Q: What does DFT (r2SCAN) give for NbScSr₂O₆ (space group #14)?
A: The electrons per atom (filled shells, Sc 3d) is 1.2, the band centre from the valence band top (filled shells, Sc 3d) is -2.34 eV, the electrons per atom (filled shells, Nb 4d) is 2.5, the band centre from the valence band top (filled shells, Nb 4d) is -3.34 eV, the electrons per atom (filled shells, O 2p) is 5.1 and the band centre from the valence band top (filled shells, O 2p) is -1.74 eV.

Task: estimate the r²SCAN with HSE06 band edges result for chlorine incorporated on the fluorine sublattice in PdRb₂F₆ (space group #225) (at the chemical potential limit most favorable to the defect).
Answer: formation energy with Fermi level in mid gap 0.71 eV